According to DFT-PBE, Cs2 F6 Mo1 (space group P-3m1) has a unit cell volume (Z = 1) of 184.4 Å³.
According to DFT-r2SCAN, Ga1 In1 S2 Te1 (space group Cc) has a cell volume V (20 atoms) of 578.0 Å³.
According to r2SCAN+D4, LuO(OH) (lutetium oxyhydroxide) (space group Pnma) has a volume of the conventional unit cell (16 atoms) of 164.0 Å³ and a volume per atom of 10.25 Å³.
According to PET-MAD-S 1.6 (machine-learned potential), In5 P3 Sb2 (space group Cm) has a cell volume of 581.3 Å³ and a number of atoms in the cell of 20.
According to DFT-r2SCAN, HoThAl4 (space group P6/mmm) has a volume of the unit cell of 129.8 Å³ and a number of formula units Z of 1.
At the DFT-r2SCAN level, Ir1 Li1 Si1 Ti1 (space group F-43m) shows a volume of the unit cell (Z = 4) of 211.2 Å³.
At the MACE-MPA-0 (machine-learned potential) level, Cu1 I4 Na3 (space group P-43m) shows a unit-cell volume (8 atoms) of 328.0 Å³ and a volume per atom of 41.00 Å³.
According to PET-MAD-S 1.6 (machine-learned potential), Br1 Cs2 F6 S1 (space group Fm-3m) has a conventional cell volume of 874.2 Å³ and a number of formula units Z of 4.